When CdNi2O3 (No. 164) (start: r²SCAN) is calculated with G0W0@r²SCAN, the G0W0 quasiparticle band gap (r2SCAN starting point) is 1.98 eV, the G0W0/r2SCAN lowest spin-allowed direct bandgap is 2.04 eV, the exchange splitting of the conduction band minimum from G0W0 on top of r2SCAN is 0.00 eV and the quasiparticle spin splitting of the VB edge in r²SCAN-based G_0W_0 is 0.00 eV. We ran G0W0@r²SCAN on MnB2O4 (No. 15) (start: r²SCAN) and found that its G0W0 quasiparticle band gap (r2SCAN starting point) is 7.09 eV, its G0W0/r2SCAN lowest spin-allowed direct bandgap is 7.11 eV, its exchange splitting of the conduction band minimum from G0W0 on top of r2SCAN is 0.00 eV and its quasiparticle spin splitting of the VB edge in r²SCAN-based G_0W_0 is 0.00 eV. We ran G0W0@r²SCAN on CdMnO2 (No. 123) (start: r²SCAN) and found that its G0W0 quasiparticle band gap (r2SCAN starting point) is 1.55 eV, its G0W0/r2SCAN lowest spin-allowed direct bandgap is 1.74 eV, its exchange splitting of the conduction band minimum from G0W0 on top of r2SCAN is 0.00 eV and its quasiparticle spin splitting of the VB edge in r²SCAN-based G_0W_0 is 0.00 eV.